[r2SCAN] kagome-staircase nickel orthovanadate, O 1s, reference: IrO2, in space group 136: binding energy from the valence band top = 528.82 eV, binding energy shift = -1.18 eV, initial state part of the shift = -2.18 eV, screening part of the shift = 1.00 eV
[AK13] Cu₂AlBO₄ in I4̄ (remark: doubtful): hole mass (harmonic mean over directions) = 5.725 m_e
[r2SCAN] LaNiZnAl in R3m: absorption of a small sphere in water (400 to 700 nm) = 22 μm²/μm³, absorption of a small sphere in water (700 to 1350 nm) = 5.5 μm²/μm³
[r2SCAN+rVV10] silver gallium ditelluride (AgGaTe₂) in P4̄m2: mean Bader basin volume (Ag) = 24.8 Å³, mean Bader basin volume (Ga) = 18.5 Å³, mean Bader basin volume (Te) = 38.7 Å³